Formula; Space group; Case; Method; Result
MnFe; P4/mmm; -; r²SCAN; "field gradient Vzz (Mn) -4.78 ×10²¹ V/m²; field gradient's asymmetry (Mn) 0.00; quadrupole coupling size (Mn) 38.1 MHz; highest NQR line (Mn) 11.4 MHz; field gradient Vzz (Fe) 2.22 ×10²¹ V/m²; field gradient's asymmetry (Fe) 0.00"
Ag2CdGeTe3Se; Cm; germanium vacancy; r2SCAN+rVV10 with HSE06 band edges; "zero phonon line (electron capture at charge +2) 0.34 eV; classical barrier to nonradiative capture (electron capture at charge +2) 0.00 eV"
ordered W0.875Mo0.125Se2; P-6m2; selenium-on-molybdenum antisite defect; r2SCAN+rVV10 with HSE06 band edges; "transition level above valence band (+1/0) 0.08 eV; transition level below conduction band (+1/0) 1.41 eV; transition level above valence band (0/-1) 0.88 eV; transition level below conduction band (0/-1) 0.60 eV; transition level above valence band (-1/-2) 1.35 eV; transition level below conduction band (-1/-2) 0.13 eV"
MgMnB4; Cmmm; -; r²SCAN; "sunlight absorbed by an opaque piece 53 %; daylight through a 10 nm film 22 %; width of hyperbolic range 0.00 eV; mean interband ε2 from 800 to 2500 nm 14"
ZrTiFe; Imma; -; r²SCAN; bulk modulus 109 GPa
La6Rh20P13; P-3; -; r²SCAN; "field gradient Vzz (La) -5.34 ×10²¹ V/m²; field gradient's asymmetry (La) 0.97; quadrupole coupling size (La) 26.6 MHz; highest NQR line (La) 5.12 MHz"
ZnGe(As1−xPx)2 (x = 0.25); I-42d; random substitutional alloy; r²SCAN; "mixing energy 4.3 meV/atom; interaction parameter 0.046 eV per shared site; density 5.05 g/cm³; volume above Vegard's law -0.1 %"
RbMg4Sb3; P4/mmm; -; r2SCAN+rVV10; "rms displacement at 298 K (Rb, c) 0.178 Å; rms displacement at 298 K (Rb, perpendicular to c) 0.193 Å; rms displacement at 298 K (Mg, c) 0.143 Å; rms displacement at 298 K (Mg, perpendicular to c) 0.114 Å; rms displacement at 298 K (Sb, c) 0.119 Å; rms displacement at 298 K (Sb, perpendicular to c) 0.110 Å"
V5AlC2(010) surface; Immm; -; r²SCAN; surface energy 2.69 J/m2
wurtzite-derived BeSiN2; -; -; diffusion Monte Carlo on cohesion (with LDA's fixed nodes, against r2SCAN); correction by diffusion Monte Carlo to the cohesive energy -0.04 eV per atom
ZnSnS; Pmm2; spin-unpolarized; r2SCAN+rVV10; "density 5.48 g/cm³; cohesive energy 3.26 eV/atom; states at Fermi level 0.191 per eV per atom"
CuAlCl4; P-42c; electron carriers; HSE06 with spin–orbit coupling; "Seebeck coefficient at 600 K (doping 1e+18 per cm³) -470 μV/K; Seebeck coefficient at 600 K (doping 1e+19 per cm³) -275 μV/K; Seebeck coefficient at 600 K (doping 1e+20 per cm³) -108 μV/K"
KNbO3(100) [Amm2] grown on Si(110) [Fd-3m], coincidence cell 3; -; -; r2SCAN+rVV10 with HSE06 band edges; "valence offset (film less substrate) -2.56 eV; conduction offset (film less substrate) -0.385 eV"
Bi2Se3(0001) [R-3m]/Sc2Si2O7(010) [C2/m]; -; -; r2SCAN+rVV10; "work of separation 0.379 J/m²; shortest distance across 2.90 Å; interface dipole -0.0908 eV"
ScAm2NbO7; Imma; -; r²SCAN; "energy above hull 3 meV/atom; cohesive energy 6.53 eV/atom; density 8.42 g/cm³; formation energy with spin-orbit coupling -3.375 eV/atom"
ordered Mg0.5Zn1.5GeO4; Cm; -; GGA-PBEsol; energy of formation -1.70 eV/atom